Computed values

1. FePS in Pmn21: r²SCAN constant-volume heat capacity (Cv, 50 K) 3.3 J/(mol K), constant-volume heat capacity (Cv, 100 K) 19.8 J/(mol K), constant-volume heat capacity (Cv, 200 K) 49.2 J/(mol K), constant-volume heat capacity (Cv, 298 K) 61.2 J/(mol K), constant-volume heat capacity (Cv, 600 K) 71.1 J/(mol K), constant-volume heat capacity (Cv, 1000 K) 73.5 J/(mol K)
2. TiB in Cmcm: PBEsol+DMFT electronic heat capacity coefficient 2.698 mJ/(mol K²); vs measured: TiB (Pnma): Sommerfeld coefficient = 2.96 mJ/(mol K²)
3. orthorhombic Ag4Au3Ge in Immm: r²SCAN ΔE_hull 115 meV per atom, cohesive energy Ec 3.15 eV per atom, N(EF) 0.30 per eV per atom, band-structure Sommerfeld coefficient γ_band 5.60 mJ/(mol K²), crystal density 12.93 g/cm³, formation energy per atom including spin-orbit coupling 0.053 eV per atom
4. tetragonal Y5Sc4Pd4 in I4/m: r²SCAN ΔE_hull 57 meV per atom, cohesive energy Ec 4.63 eV per atom, N(EF) 1.02 per eV per atom, band-structure Sommerfeld coefficient γ_band 31.3 mJ/(mol K²), crystal density 5.55 g/cm³
5. trigonal ZrAu6Al2 in P-3m1: r²SCAN ΔE_hull 97 meV per atom, cohesive energy Ec 4.06 eV per atom, N(EF) 0.42 per eV per atom, band-structure Sommerfeld coefficient γ_band 8.91 mJ/(mol K²), crystal density 13.74 g/cm³, formation energy per atom including spin-orbit coupling -0.366 eV per atom
6. orthorhombic CaRhPt in Imma: r²SCAN ΔE_hull 0.0 meV per atom, cohesive energy Ec 5.19 eV per atom, N(EF) 0.48 per eV per atom, band-structure Sommerfeld coefficient γ_band 3.42 mJ/(mol K²), crystal density 10.37 g/cm³, formation energy per atom including spin-orbit coupling -0.773 eV per atom
7. tetragonal RhPtCuAl6 in P4mm: PBEsol+DMFT electronic heat capacity coefficient 8.730 mJ/(mol K²)
8. tetragonal MgZrRh in P4/nmm: PBEsol+DMFT electronic heat capacity coefficient 3.924 mJ/(mol K²)
9. tetragonal SrIr2Si2 in I4/mmm: r²SCAN cohesive energy Ec 6.03 eV per atom, N(EF) 0.24 per eV per atom, band-structure Sommerfeld coefficient γ_band 2.85 mJ/(mol K²), crystal density 9.84 g/cm³, formation energy per atom including spin-orbit coupling -0.938 eV per atom
10. Mn2VO6 in P42/mnm: r2SCAN+U phonon entropy Sph(50 K) 1.8 J/(mol K), phonon entropy Sph(100 K) 17.1 J/(mol K), phonon entropy Sph(200 K) 70.2 J/(mol K), phonon entropy Sph(298 K) 125.1 J/(mol K), phonon entropy Sph(600 K) 254.7 J/(mol K), phonon entropy Sph(1000 K) 362.7 J/(mol K)
11. orthorhombic Zr3V3Ir2 in Pmm2: PBEsol+DMFT electronic heat capacity coefficient 23.032 mJ/(mol K²)
12. Ba2RhInN in P4/mmm: r2SCAN+rVV10 ΔE_hull 106 meV per atom, cohesive energy Ec 4.06 eV per atom, N(EF) 0.59 per eV per atom, band-structure Sommerfeld coefficient γ_band 7.00 mJ/(mol K²), crystal density 6.37 g/cm³
13. rhombohedral Cu2CrTi3S8 in R-3m: r²SCAN ΔE_hull 2 meV per atom, cohesive energy Ec 4.75 eV per atom, N(EF) 0.33 per eV per atom, band-structure Sommerfeld coefficient γ_band 11.1 mJ/(mol K²), crystal density 3.90 g/cm³
14. rhombohedral Ti7Al6 in R-3m: r²SCAN ΔE_hull 71 meV per atom, cohesive energy Ec 4.53 eV per atom, N(EF) 0.59 per eV per atom, band-structure Sommerfeld coefficient γ_band 18.2 mJ/(mol K²), crystal density 3.86 g/cm³
15. tetragonal Mg2Pt4ZnSi3 in P-4m2: r²SCAN ΔE_hull 100 meV per atom, cohesive energy Ec 4.84 eV per atom, N(EF) 0.33 per eV per atom, band-structure Sommerfeld coefficient γ_band 7.7 mJ/(mol K²), crystal density 9.91 g/cm³, formation energy per atom including spin-orbit coupling -0.661 eV per atom
16. rhombohedral CoGeF6 in R-3: r2SCAN+U phonon entropy Sph(50 K) 11.2 J/(mol K), phonon entropy Sph(100 K) 43.2 J/(mol K), phonon entropy Sph(200 K) 112.8 J/(mol K), phonon entropy Sph(298 K) 171.2 J/(mol K), phonon entropy Sph(600 K) 294.4 J/(mol K), phonon entropy Sph(1000 K) 392.0 J/(mol K)
17. LaY2Ni2B2N3 in I4/mmm: r²SCAN ΔE_hull 64 meV per atom, cohesive energy Ec 6.06 eV per atom, N(EF) 0.30 per eV per atom, band-structure Sommerfeld coefficient γ_band 7.0 mJ/(mol K²), crystal density 6.43 g/cm³
18. orthorhombic Sc11Ni4Ga9 in Cmmm: r²SCAN ΔE_hull 0.0 meV per atom, cohesive energy Ec 4.36 eV per atom, N(EF) 0.50 per eV per atom, band-structure Sommerfeld coefficient γ_band 28.3 mJ/(mol K²), crystal density 5.40 g/cm³
19. tetragonal Mo3Cr in P4/mmm, (110) surface plane, t_film = 8.7 Å: PBEsol+DMFT electronic heat capacity coefficient 12.860 mJ/(mol K²)
20. rhombohedral Gd2Rh3Al in R-3m, at 5 gigapascals: PBEsol+DMFT electronic heat capacity coefficient 5.682 mJ/(mol K²)
21. cubic antifluorite K2IrCl6: r2SCAN+rVV10 ΔE_hull 0.0 meV per atom, cohesive energy Ec 3.41 eV per atom, N(EF) 0.56 per eV per atom, band-structure Sommerfeld coefficient γ_band 11.88 mJ/(mol K²), crystal density 3.63 g/cm³, formation energy per atom including spin-orbit coupling -1.504 eV per atom; vs measured: formation enthalpy = -1197 kJ/mol (single crystal, 298 K)
22. monoclinic Ac2(CN2)S2 in C2/m: r²SCAN phonon entropy Sph(50 K) 23.1 J/(mol K), phonon entropy Sph(100 K) 65.8 J/(mol K), phonon entropy Sph(200 K) 140.0 J/(mol K), phonon entropy Sph(298 K) 193.2 J/(mol K), phonon entropy Sph(600 K) 297.5 J/(mol K), phonon entropy Sph(1000 K) 380.8 J/(mol K)
23. tetragonal RhCu5Au2 in I4/mmm: r²SCAN ΔE_hull 30 meV per atom, cohesive energy Ec 3.98 eV per atom, N(EF) 0.26 per eV per atom, band-structure Sommerfeld coefficient γ_band 4.88 mJ/(mol K²), crystal density 12.67 g/cm³, formation energy per atom including spin-orbit coupling -0.016 eV per atom
24. CuMgCrTe3 in P3m1: PET-OMat, harmonic, at constant volume, on a structure that the potential relaxed and DFT didn't constant-volume heat capacity CV at 298 K (MLIP, harmonic approximation) 144.0 J/(mol K)
25. orthorhombic Au3Sn2Bi3 in Cmcm: r2SCAN+rVV10 ΔE_hull 85 meV per atom, cohesive energy Ec 3.24 eV per atom, N(EF) 0.39 per eV per atom, band-structure Sommerfeld coefficient γ_band 7.44 mJ/(mol K²), crystal density 12.08 g/cm³, formation energy per atom including spin-orbit coupling 0.031 eV per atom
26. tetragonal CaNi2Ge2 in I4/mmm: r2SCAN+DMFT at 600 K with a fixed double counting DMFT magnetic-ion character of the band-edge states (lesser of the two edge values, 0 if there is no gap or a broad band defines it) 0.00 %, electronic heat capacity coefficient by DMFT 7.85 mJ/(mol K²)
27. rhombohedral Ca4RhAu3 in R-3m: r²SCAN ΔE_hull 47 meV per atom, cohesive energy Ec 3.70 eV per atom, N(EF) 0.51 per eV per atom, band-structure Sommerfeld coefficient γ_band 9.52 mJ/(mol K²), crystal density 7.89 g/cm³, formation energy per atom including spin-orbit coupling -0.697 eV per atom
28. hexagonal HfTiCSb in P-6m2: PBEsol+DMFT electronic heat capacity coefficient 5.788 mJ/(mol K²)
29. hexagonal Sc3AlN2 in P6_3/mmc: r2SCAN, harmonic, at constant volume constant-volume heat capacity at 298 K (r2SCAN, harmonic approximation) 120.6 J/(mol K)
30. tetragonal Ti2ZnSn in P4/mmm: PBEsol+DMFT electronic heat capacity coefficient 10.692 mJ/(mol K²)
31. cubic Sr3Cr2Ge3O12 in Ia-3d: r2SCAN+U phonon entropy Sph(50 K) 16 J/(mol K), phonon entropy Sph(100 K) 76 J/(mol K), phonon entropy Sph(200 K) 224 J/(mol K), phonon entropy Sph(298 K) 358 J/(mol K), phonon entropy Sph(600 K) 654 J/(mol K), phonon entropy Sph(1000 K) 894 J/(mol K)
32. orthorhombic Cu2ZnSiTe2S2 in Fmm2: r²SCAN constant-volume heat capacity (Cv, 50 K) 64.0 J/(mol K), constant-volume heat capacity (Cv, 100 K) 120.8 J/(mol K), constant-volume heat capacity (Cv, 200 K) 168.0 J/(mol K), constant-volume heat capacity (Cv, 298 K) 184.0 J/(mol K), constant-volume heat capacity (Cv, 600 K) 195.2 J/(mol K), constant-volume heat capacity (Cv, 1000 K) 197.6 J/(mol K)